First-principles data

GGA-PBE run on ordered Mg0.5Zn0.5Se (R-3m, #166), -2.4% axial strain in the [0001] direction finished: volume = 19.9 Å³/atom
r2SCAN, of the electrons alone, at long wavelengths run on BaLiCl3 (I4/mcm, #140) finished: refractive index = 1.760, birefringence = 0.039
LDA run on F/N-terminated Si(111) (F:N = 2:1, ε = +3%) finished: grafting energy = 0.236 eV per site, ionisation potential = 5.76 eV, electron affinity = 5.48 eV
an independent-particle absorption spectrum (r2SCAN, shifted to HSE06's gap) run on ordered Na0.5Li0.5As (P21/c, #14) finished: photon energy at which absorption reaches 1 per μm = 1.30 eV, electronic permittivity by independent particles = 8.83, long-wave birefringence by independent particles = 0.362, long-wave refractive index by independent particles = 2.97, spread of the onset of absorption between polarisations = 0.48 eV, theoretical height of the onset of absorption above the band gap = 0.23 eV